First-principles data

r²SCAN+rVV10 gives Cs3Pb2PaS6 in #12 an electron effective mass of 21.00 electron masses. r²SCAN+rVV10 predicts that C22H28N2O4 in #2 has an electron effective mass of 12.00 electron masses. r²SCAN+rVV10 gives K6NbTlAs4 in #62 an electron effective mass of 1.50 electron masses. r²SCAN gives EuPS3 in P21/c an electron effective mass of 1.20 electron masses.